MACE-MPA-0 (machine-learned potential) predicts that orthorhombic BeCu₂PbSe₄ (Fmm2, orthorhombic) has a unit-cell volume (32 atoms) of 728.9 Å³.

r²SCAN+D4+SOC gives C6H6N2O2Te (P-1) a unit cell volume (34 atoms) of 392.2 Å³ and a volume per atom of 11.54 Å³.

DFT-LDA predicts that HfMoSi2C4 (P3m1) has a unit cell volume (Z = 1) of 96.81 Å³.

CHGNet 0.3.0 (machine-learned potential) predicts that rhombohedral Zr₂Nb₃C₂N₃ (R3m, rhombohedral) has a cell volume V (hexagonal axes, Z = 3) of 352.4 Å³.